Computed values

Compound  Space group  Theory  Remark  Total magnetic moment [μB/formula unit]
NdPd2Ge2  I4/mmm  HSE06  another spin order may be lower  3.61
CaPt10Cu18Zn3  P4/mmm  r²SCAN  -  0.00
Th2SiTe2  P-3m1  r2SCAN+D4  -  0.00
TiVPd10  C2/m  r²SCAN  another spin order may be lower  1.65
Ba3Sn2O5S2  P4/mmm  r2SCAN+rVV10  -  0.00
FeAlO4  P21/c  HSE12s  not the ground state  3.02
ZnBePN3  Cc  r²SCAN  -  0.00
AcAs  Fm-3m  r²SCAN  -  0.00
Hf3InN  Cmcm  GGA-PBEsol  -  0.00
BaSc24S25  I4/m  r²SCAN  -  0.00
SbVSe4  P63/mmc  vdW-DF-C09  another spin order may be lower  1.04
CsCuUTe4  P21/m  r2SCAN+rVV10  -  0.00
TbFeSi  P4/nmm  r2SCAN+rVV10  4f moments left out  0.00
CaLaBiO2F4  I4mm  PBE0  -  0.00
HfZr3Co4Ni4In4  P-43m  r²SCAN  another spin order may be lower  7.91
Ca2PaSi6  R3m  r²SCAN  the magnetic order is undecided  0.00
Rb2VMnF6  Fm-3m  SCAN+rVV10  -  2.0
orthorhombic Ag2SO4  Fddd  r2SCAN+rVV10  -  0.00
KTlO  Pnma  r²SCAN  -  0.00
MnPd4In5  P4/mmm  LDA  another spin order may be lower  3.03
V6OsSi  Pm-3  r²SCAN  -  0.00
K2NaVOF5  I4mm  r2SCAN+U  -  1.0
TlAg2TcCl8  P-1  r2SCAN+rVV10  -  0.00
MgFeCl6  R-3  GGA-PBEsol  another spin order may be lower  2.0
Mo6MnSe8  R-3  optB88-vdW  other calculations of this phase find no net moment  4.30
half-Heusler LuPdSb  -  r²SCAN  -  0.00
CaMnTe2O8  C2/m  r2SCAN+rVV10  another spin order may be lower  3.0
TiAlO3  R3c  MS2  another spin order may be lower  1.0
MnCo2Fe8  C2/m  GGA-PBEsol  another spin order may be lower  22.85
Ba2Au17  R-3m  r²SCAN  -  0.00
Ra2HgP2  Ibam  r2SCAN+rVV10  -  0.00
KBa2CuO2Cl3  P4/mmm  r²SCAN  -  0.00